First-principles data

[r2SCAN meta-GGA] GaCoLa3S7 in P63: mean field temperature = 46 K, Curie Weiss temperature = -58 K
[r2SCAN meta-GGA] PdMoV2 in P4/mmm: mean field temperature = 316 K, Curie Weiss temperature = 158 K, magnon bandwidth = 269 meV
[r2SCAN meta-GGA] CeK2RbF8 in I-4m2: mean field temperature = 126 K, Curie Weiss temperature = 126 K, magnon bandwidth = 1130 meV
[r2SCAN meta-GGA] RuNi2S4 in Imma: mean field temperature = 274 K, Curie Weiss temperature = 184 K